Computed values

Mg3CrTa3N8 (R-3m, rhombohedral) / DFT-r2SCAN / theoretical E_g^dir: 0.48 eV / bandgap calculated with spin–orbit coupling (SOC): 0.34 eV